Simulation summary

Sc-Ta-Fe compound ScTaFe2 [P4/mmm] by r2SCAN -> V_zz at the Sc nucleus 1.66 ×10²¹ V/m², (V_xx − V_yy)/V_zz at the Sc site 0.09, magnitude of the Sc quadrupole coupling constant 8.83 MHz, highest NQR transition frequency for Sc 1.89 MHz, V_zz at the Ta nucleus -8.32 ×10²¹ V/m², (V_xx − V_yy)/V_zz at the Ta site 0.18
BaMg2Ag [Cmcm] by r2SCAN -> V_zz at the Ba nucleus 4.84 ×10²¹ V/m², (V_xx − V_yy)/V_zz at the Ba site 0.07, magnitude of the Ba quadrupole coupling constant 27.6 MHz, highest NQR transition frequency for Ba 13.8 MHz, V_zz at the Mg nucleus 0.94 ×10²¹ V/m², (V_xx − V_yy)/V_zz at the Mg site 0.71
Sr2Ir4ZnGa3 [P-4m2] by r2SCAN -> V_zz at the Sr nucleus -0.24 ×10²¹ V/m², magnitude of the Sr quadrupole coupling constant 1.74 MHz, highest NQR transition frequency for Sr 0.290 MHz, V_zz at the Zn nucleus 0.29 ×10²¹ V/m², (V_xx − V_yy)/V_zz at the Zn site 0.00
Zn4AsPI2 [I-4] by r²SCAN+rVV10 -> V_zz at the Zn nucleus -13.5 ×10²¹ V/m², (V_xx − V_yy)/V_zz at the Zn site 0.33, magnitude of the Zn quadrupole coupling constant 39.9 MHz, highest NQR transition frequency for Zn 11.7 MHz, V_zz at the As nucleus 1.06 ×10²¹ V/m², (V_xx − V_yy)/V_zz at the As site 0.00
scandium titanium sulfide (ScTi4S8) [R-3m] by r2SCAN -> V_zz at the Sc nucleus 0.28 ×10²¹ V/m², (V_xx − V_yy)/V_zz at the Sc site 0.00, magnitude of the Sc quadrupole coupling constant 1.48 MHz, highest NQR transition frequency for Sc 0.318 MHz
barium tin bismuth phosphide (Ba2SnBiP) [P2_1/m] by r²SCAN+rVV10 -> V_zz at the P nucleus 6.49 ×10²¹ V/m², (V_xx − V_yy)/V_zz at the P site 0.01
NaNi2(SeO4)2(OH)·H2O [Cm] by r²SCAN+U -> V_zz at the Na nucleus -0.94 ×10²¹ V/m², (V_xx − V_yy)/V_zz at the Na site 0.73, magnitude of the Na quadrupole coupling constant 2.35 MHz, highest NQR transition frequency for Na 1.28 MHz, V_zz at the Ni nucleus -5.72 ×10²¹ V/m², (V_xx − V_yy)/V_zz at the Ni site 0.69
rubidium potassium chromium hydride (Rb2KCrH6) [Fm-3m] by r2SCAN -> V_zz at the Rb nucleus 0.005 ×10²¹ V/m², (V_xx − V_yy)/V_zz at the Rb site 0.00, magnitude of the Rb quadrupole coupling constant 0.018 MHz, highest NQR transition frequency for Rb 0.009 MHz, V_zz at the K nucleus 0.009 ×10²¹ V/m², (V_xx − V_yy)/V_zz at the K site 0.00
Fe-Ni-Rh compound Fe2Ni3Rh4 [C2/m] by r2SCAN -> V_zz at the Fe nucleus -1.10 ×10²¹ V/m², (V_xx − V_yy)/V_zz at the Fe site 0.55
Rb2UTe4 [I4/mmm] by r²SCAN+rVV10 -> V_zz at the Rb nucleus -0.87 ×10²¹ V/m², (V_xx − V_yy)/V_zz at the Rb site 0.00, magnitude of the Rb quadrupole coupling constant 2.81 MHz, highest NQR transition frequency for Rb 1.41 MHz
Ti6CO2N3 [C2/m] by r2SCAN -> V_zz at the C nucleus -0.22 ×10²¹ V/m², (V_xx − V_yy)/V_zz at the C site 0.09, V_zz at the O nucleus 0.16 ×10²¹ V/m², (V_xx − V_yy)/V_zz at the O site 0.89, magnitude of the O quadrupole coupling constant 0.097 MHz, highest NQR transition frequency for O 0.026 MHz
RbGdTe4 [P4/nbm] by r²SCAN+rVV10 -> V_zz at the Rb nucleus -1.73 ×10²¹ V/m², (V_xx − V_yy)/V_zz at the Rb site 0.01, magnitude of the Rb quadrupole coupling constant 5.57 MHz, highest NQR transition frequency for Rb 2.79 MHz, V_zz at the Gd nucleus 3.53 ×10²¹ V/m², (V_xx − V_yy)/V_zz at the Gd site 0.01
cobalt beryllium boride (Co4Be3B) [P4/mmm] by r2SCAN -> V_zz at the B nucleus -0.26 ×10²¹ V/m², (V_xx − V_yy)/V_zz at the B site 0.00, magnitude of the B quadrupole coupling constant 0.259 MHz, highest NQR transition frequency for B 0.129 MHz
V-Rh-Al compound VRhAl2 [P4/mmm] by r2SCAN -> V_zz at the V nucleus 2.12 ×10²¹ V/m², (V_xx − V_yy)/V_zz at the V site 0.00, magnitude of the V quadrupole coupling constant 2.67 MHz, highest NQR transition frequency for V 0.572 MHz, V_zz at the Rh nucleus 3.39 ×10²¹ V/m², (V_xx − V_yy)/V_zz at the Rh site 0.00
CaMnPd6 [P4/mmm] by r2SCAN -> V_zz at the Ca nucleus 0.02 ×10²¹ V/m², V_zz at the Mn nucleus -0.43 ×10²¹ V/m², (V_xx − V_yy)/V_zz at the Mn site 0.00, magnitude of the Mn quadrupole coupling constant 3.44 MHz, highest NQR transition frequency for Mn 1.03 MHz
Cr2CoIr [P4/mmm] by r2SCAN -> V_zz at the Cr nucleus 1.72 ×10²¹ V/m², (V_xx − V_yy)/V_zz at the Cr site 0.87, magnitude of the Cr quadrupole coupling constant 6.24 MHz, highest NQR transition frequency for Cr 3.50 MHz, V_zz at the Co nucleus 4.37 ×10²¹ V/m²
tetragonal Nd2MoO6 [I4_1/acd] by r2SCAN -> V_zz at the Mo nucleus -11.1 ×10²¹ V/m², (V_xx − V_yy)/V_zz at the Mo site 0.00, magnitude of the Mo quadrupole coupling constant 5.90 MHz, highest NQR transition frequency for Mo 1.77 MHz
calcium lead zinc fluoride (CaPbZn2F8) [I-4] by r2SCAN -> V_zz at the Ca nucleus -0.31 ×10²¹ V/m², (V_xx − V_yy)/V_zz at the Ca site 0.00, magnitude of the Ca quadrupole coupling constant 0.307 MHz, highest NQR transition frequency for Ca 0.066 MHz, V_zz at the Pb nucleus -2.24 ×10²¹ V/m², (V_xx − V_yy)/V_zz at the Pb site 0.00
calcium iridium aluminum silicide (CaIr2AlSi) [P4/nmm] by r2SCAN -> V_zz at the Ca nucleus 1.27 ×10²¹ V/m², (V_xx − V_yy)/V_zz at the Ca site 0.00, magnitude of the Ca quadrupole coupling constant 1.25 MHz, highest NQR transition frequency for Ca 0.268 MHz, V_zz at the Al nucleus -0.18 ×10²¹ V/m², (V_xx − V_yy)/V_zz at the Al site 0.00
francium iron telluride (FrFe2Te3) [Cmcm] by r²SCAN+rVV10 -> V_zz at the Fr nucleus -4.92 ×10²¹ V/m², (V_xx − V_yy)/V_zz at the Fr site 0.40, V_zz at the Fe nucleus 4.07 ×10²¹ V/m², (V_xx − V_yy)/V_zz at the Fe site 0.56
PbGdAuTe3 [Cmcm] by r²SCAN+rVV10 -> V_zz at the Pb nucleus 9.14 ×10²¹ V/m², (V_xx − V_yy)/V_zz at the Pb site 0.61, V_zz at the Gd nucleus -6.28 ×10²¹ V/m², (V_xx − V_yy)/V_zz at the Gd site 0.54, magnitude of the Gd quadrupole coupling constant 193 MHz, highest NQR transition frequency for Gd 101 MHz
tin tantalum telluride (SnTaTe2) [P-6m2] by r²SCAN+rVV10 -> V_zz at the Sn nucleus 11.1 ×10²¹ V/m², (V_xx − V_yy)/V_zz at the Sn site 0.00, V_zz at the Ta nucleus -14.1 ×10²¹ V/m², (V_xx − V_yy)/V_zz at the Ta site 0.00, magnitude of the Ta quadrupole coupling constant 1078 MHz, highest NQR transition frequency for Ta 231 MHz
ordered BaGa0.5Al1.5 [Pmm2] by r2SCAN -> V_zz at the Ga nucleus 6.41 ×10²¹ V/m², (V_xx − V_yy)/V_zz at the Ga site 0.04, magnitude of the Ga quadrupole coupling constant 26.5 MHz, highest NQR transition frequency for Ga 13.2 MHz
calcium magnesium palladium antimonide (Ca2MgPd3Sb4) [P-4m2] by r2SCAN -> V_zz at the Ca nucleus 1.26 ×10²¹ V/m², (V_xx − V_yy)/V_zz at the Ca site 0.07, magnitude of the Ca quadrupole coupling constant 1.25 MHz, highest NQR transition frequency for Ca 0.267 MHz, V_zz at the Mg nucleus -0.34 ×10²¹ V/m², (V_xx − V_yy)/V_zz at the Mg site 0.00
silver tin selenide (Ag5Sn2Se7) [C2] by r²SCAN+rVV10 -> V_zz at the Sn nucleus 8.74 ×10²¹ V/m², (V_xx − V_yy)/V_zz at the Sn site 0.13
HfTiNi2Cu2Ga2 [P-4m2] by r2SCAN -> V_zz at the Hf nucleus -2.46 ×10²¹ V/m², (V_xx − V_yy)/V_zz at the Hf site 0.00, magnitude of the Hf quadrupole coupling constant 201 MHz, highest NQR transition frequency for Hf 43.0 MHz, V_zz at the Ti nucleus 0.92 ×10²¹ V/m², (V_xx − V_yy)/V_zz at the Ti site 0.00
lead nickel plutonium oxide (PbNiPuO6) [P-31c] by r²SCAN+U -> V_zz at the Pb nucleus -1.52 ×10²¹ V/m², (V_xx − V_yy)/V_zz at the Pb site 0.00, V_zz at the Ni nucleus -1.20 ×10²¹ V/m², (V_xx − V_yy)/V_zz at the Ni site 0.00, magnitude of the Ni quadrupole coupling constant 4.68 MHz, highest NQR transition frequency for Ni 2.34 MHz
KAcSnO4 [I4mm] by r2SCAN -> V_zz at the Sn nucleus -8.16 ×10²¹ V/m², (V_xx − V_yy)/V_zz at the Sn site 0.00
gold gallium telluride (AuGaTe2) [Ibam] by r²SCAN+rVV10 -> V_zz at the Ga nucleus 0.40 ×10²¹ V/m², (V_xx − V_yy)/V_zz at the Ga site 0.98, magnitude of the Ga quadrupole coupling constant 1.66 MHz, highest NQR transition frequency for Ga 0.955 MHz, V_zz at the Te nucleus -16.1 ×10²¹ V/m²
SrCo2Fe(PO4)3 [Imma] by r²SCAN+U -> V_zz at the Sr nucleus 5.51 ×10²¹ V/m², (V_xx − V_yy)/V_zz at the Sr site 0.79, magnitude of the Sr quadrupole coupling constant 40.7 MHz, highest NQR transition frequency for Sr 6.42 MHz, V_zz at the Co nucleus -9.31 ×10²¹ V/m², (V_xx − V_yy)/V_zz at the Co site 0.83
potassium osmium fluoride (KOsF8) [P4/nmm] by r2SCAN -> V_zz at the K nucleus 1.21 ×10²¹ V/m², (V_xx − V_yy)/V_zz at the K site 0.00, magnitude of the K quadrupole coupling constant 1.76 MHz, highest NQR transition frequency for K 0.879 MHz
cesium lithium zirconium chloride (CsLiZrCl6) [P-31c] by r²SCAN+rVV10 -> V_zz at the Cs nucleus -6.89 ×10²¹ V/m², (V_xx − V_yy)/V_zz at the Cs site 0.00, magnitude of the Cs quadrupole coupling constant 0.571 MHz, highest NQR transition frequency for Cs 0.122 MHz, V_zz at the Li nucleus -0.006 ×10²¹ V/m², (V_xx − V_yy)/V_zz at the Li site 0.00